{"formula": "Sc4CuAg3", "sg": "P4/mmm, no. 123", "xc": "DFT-r2SCAN", "unscreened plasma energy of free electrons [eV]": 4.96, "least unscreened plasma energy over polarisations [eV]": 4.86, "lowest plasmon [eV]": 11.40, "plasmonic quality −ε1/ε2 at 633 nm": 0.36, "sunlight absorbed by an opaque piece [%]": 41, "daylight through a 10 nm film [%]": 53}
{"formula": "La4ZnGaO", "sg": "Cmcm, no. 63", "xc": "DFT-r2SCAN", "unscreened plasma energy of free electrons [eV]": 2.52, "least unscreened plasma energy over polarisations [eV]": 2.35, "lowest plasmon [eV]": 10.75, "plasmonic quality −ε1/ε2 at 633 nm": 0.15, "sunlight absorbed by an opaque piece [%]": 43, "daylight through a 10 nm film [%]": 26}
{"formula": "ZrNiGa5", "sg": "P4/mmm, no. 123", "xc": "DFT-r2SCAN", "unscreened plasma energy of free electrons [eV]": 5.62, "least unscreened plasma energy over polarisations [eV]": 4.12, "lowest plasmon [eV]": 15.24, "plasmonic quality −ε1/ε2 at 633 nm": 0.07, "sunlight absorbed by an opaque piece [%]": 37, "daylight through a 10 nm film [%]": 20}
{"formula": "Y6Sb2AsTe3", "sg": "C2/m, no. 12", "xc": "r2SCAN+rVV10", "unscreened plasma energy of free electrons [eV]": 3.08, "least unscreened plasma energy over polarisations [eV]": 2.67, "lowest plasmon [eV]": 1.43, "width of clear window above plasmon [eV]": 0.00, "sunlight absorbed by an opaque piece [%]": 60, "daylight through a 10 nm film [%]": 55}
{"formula": "ScTi5", "sg": "P-62m, no. 189", "xc": "DFT-r2SCAN", "unscreened plasma energy of free electrons [eV]": 2.69, "least unscreened plasma energy over polarisations [eV]": 2.49, "lowest plasmon [eV]": 8.95, "sunlight absorbed by an opaque piece [%]": 41, "daylight through a 10 nm film [%]": 16, "width of hyperbolic range [eV]": 0.00}
{"formula": "La2RhIrAs2O2", "sg": "P-4m2, no. 115", "xc": "DFT-r2SCAN", "unscreened plasma energy of free electrons [eV]": 3.15, "least unscreened plasma energy over polarisations [eV]": 0.50, "lowest plasmon [eV]": 14.60, "sunlight absorbed by an opaque piece [%]": 63, "daylight through a 10 nm film [%]": 42, "width of hyperbolic range [eV]": 0.47}
{"formula": "Hf2Zn3In", "sg": "Fmmm, no. 69", "xc": "DFT-r2SCAN", "unscreened plasma energy of free electrons [eV]": 3.52, "least unscreened plasma energy over polarisations [eV]": 3.36, "lowest plasmon [eV]": 14.88, "sunlight absorbed by an opaque piece [%]": 48, "daylight through a 10 nm film [%]": 28, "width of hyperbolic range [eV]": 0.00}
{"formula": "Zr9W4B", "sg": "P63/mmc, no. 194", "xc": "DFT-r2SCAN", "unscreened plasma energy of free electrons [eV]": 1.70, "least unscreened plasma energy over polarisations [eV]": 1.52, "lowest plasmon [eV]": 18.90, "sunlight absorbed by an opaque piece [%]": 40, "daylight through a 10 nm film [%]": 18, "width of hyperbolic range [eV]": 0.00}
{"formula": "Sc3Hf2ZrN6", "sg": "C2/m, no. 12", "xc": "DFT-r2SCAN", "unscreened plasma energy of free electrons [eV]": 6.43, "least unscreened plasma energy over polarisations [eV]": 6.33, "lowest plasmon [eV]": 2.47, "width of clear window above plasmon [eV]": 0.43, "plasmonic quality −ε1/ε2 at 633 nm": 5.4, "sunlight absorbed by an opaque piece [%]": 27}
{"formula": "Sr3Ga2Al3", "sg": "P63/mmc", "xc": "DFT-r2SCAN", "unscreened plasma energy of free electrons [eV]": 3.10, "least unscreened plasma energy over polarisations [eV]": 2.81, "lowest plasmon [eV]": 12.03, "sunlight absorbed by an opaque piece [%]": 45, "daylight through a 10 nm film [%]": 23, "width of hyperbolic range [eV]": 0.00}
{"formula": "Zr5As3S", "sg": "P63/mcm, no. 193", "xc": "DFT-r2SCAN", "unscreened plasma energy of free electrons [eV]": 3.19, "least unscreened plasma energy over polarisations [eV]": 2.67, "lowest plasmon [eV]": 19.22, "plasmonic quality −ε1/ε2 at 633 nm": 0.35, "sunlight absorbed by an opaque piece [%]": 41, "daylight through a 10 nm film [%]": 25}
{"formula": "HfTi2B6", "sg": "P6/mmm, no. 191", "xc": "DFT-r2SCAN", "unscreened plasma energy of free electrons [eV]": 3.95, "least unscreened plasma energy over polarisations [eV]": 3.79, "lowest plasmon [eV]": 22.66, "sunlight absorbed by an opaque piece [%]": 43, "daylight through a 10 nm film [%]": 22, "width of hyperbolic range [eV]": 0.00}
{"formula": "MgInTe2", "sg": "R-3m, no. 166", "xc": "r2SCAN+rVV10", "unscreened plasma energy of free electrons [eV]": 3.95, "least unscreened plasma energy over polarisations [eV]": 3.88, "lowest plasmon [eV]": 1.04, "interband onset [eV]": 1.30, "width of clear window above plasmon [eV]": 0.26, "sunlight absorbed by an opaque piece [%]": 60}
{"formula": "Ca2Ag4Ga3Sn", "sg": "P-4m2, no. 115", "xc": "DFT-r2SCAN", "unscreened plasma energy of free electrons [eV]": 5.49, "least unscreened plasma energy over polarisations [eV]": 3.09, "lowest plasmon [eV]": 11.00, "plasmonic quality −ε1/ε2 at 633 nm": 1.2, "sunlight absorbed by an opaque piece [%]": 28, "daylight through a 10 nm film [%]": 37}
{"formula": "CaNiPdAl5", "sg": "Imm2", "xc": "DFT-r2SCAN", "unscreened plasma energy of free electrons [eV]": 4.93, "least unscreened plasma energy over polarisations [eV]": 4.63, "lowest plasmon [eV]": 14.84, "plasmonic quality −ε1/ε2 at 633 nm": 0.09, "sunlight absorbed by an opaque piece [%]": 38, "daylight through a 10 nm film [%]": 23}
{"formula": "Ca2Ag6Ga3", "sg": "P-62m, no. 189", "xc": "DFT-r2SCAN", "unscreened plasma energy of free electrons [eV]": 4.59, "least unscreened plasma energy over polarisations [eV]": 4.36, "lowest plasmon [eV]": 8.30, "plasmonic quality −ε1/ε2 at 633 nm": 1.1, "sunlight absorbed by an opaque piece [%]": 28, "daylight through a 10 nm film [%]": 29}
{"formula": "Ba3Ni7B2", "sg": "R-3m, no. 166", "xc": "DFT-r2SCAN", "unscreened plasma energy of free electrons [eV]": 2.45, "least unscreened plasma energy over polarisations [eV]": 2.08, "lowest plasmon [eV]": 9.81, "sunlight absorbed by an opaque piece [%]": 46, "daylight through a 10 nm film [%]": 25, "width of hyperbolic range [eV]": 0.00}
{"formula": "Ag4AuO4", "sg": "I4/m, no. 87", "xc": "DFT-r2SCAN", "unscreened plasma energy of free electrons [eV]": 2.42, "least unscreened plasma energy over polarisations [eV]": 1.43, "lowest plasmon [eV]": 1.27, "width of clear window above plasmon [eV]": 0.22, "sunlight absorbed by an opaque piece [%]": 69, "daylight through a 10 nm film [%]": 58}
{"formula": "Rh4SnSb", "sg": "Cmcm, no. 63", "xc": "DFT-r2SCAN", "unscreened plasma energy of free electrons [eV]": 3.08, "least unscreened plasma energy over polarisations [eV]": 2.31, "lowest plasmon [eV]": 19.71, "plasmonic quality −ε1/ε2 at 633 nm": 0.10, "sunlight absorbed by an opaque piece [%]": 40, "daylight through a 10 nm film [%]": 19}
{"formula": "Mg4TiPt5", "sg": "P4/mmm, no. 123", "xc": "DFT-r2SCAN", "unscreened plasma energy of free electrons [eV]": 5.36, "least unscreened plasma energy over polarisations [eV]": 5.01, "lowest plasmon [eV]": 16.22, "plasmonic quality −ε1/ε2 at 633 nm": 0.56, "sunlight absorbed by an opaque piece [%]": 32, "daylight through a 10 nm film [%]": 27}
{"formula": "Cu2GeTe2S", "sg": "Imm2", "xc": "DFT-r2SCAN", "unscreened plasma energy of free electrons [eV]": 1.96, "least unscreened plasma energy over polarisations [eV]": 1.38, "lowest plasmon [eV]": 16.73, "sunlight absorbed by an opaque piece [%]": 64, "daylight through a 10 nm film [%]": 60, "width of hyperbolic range [eV]": 0.00}
{"formula": "Er5Ni3Al3Ge4", "sg": "Pmmn, no. 59", "xc": "DFT-r2SCAN", "unscreened plasma energy of free electrons [eV]": 1.47, "least unscreened plasma energy over polarisations [eV]": 1.19, "lowest plasmon [eV]": 15.98, "sunlight absorbed by an opaque piece [%]": 48, "daylight through a 10 nm film [%]": 24, "width of hyperbolic range [eV]": 0.00}
{"formula": "NbIrAuZn", "sg": "P4mm", "xc": "DFT-r2SCAN", "unscreened plasma energy of free electrons [eV]": 5.50, "least unscreened plasma energy over polarisations [eV]": 4.67, "lowest plasmon [eV]": 12.69, "sunlight absorbed by an opaque piece [%]": 39, "daylight through a 10 nm film [%]": 18, "width of hyperbolic range [eV]": 0.00}
{"formula": "CaY2Ag3", "sg": "P4/mmm", "xc": "DFT-r2SCAN", "unscreened plasma energy of free electrons [eV]": 4.85, "least unscreened plasma energy over polarisations [eV]": 4.41, "lowest plasmon [eV]": 11.20, "plasmonic quality −ε1/ε2 at 633 nm": 0.88, "sunlight absorbed by an opaque piece [%]": 36, "daylight through a 10 nm film [%]": 56}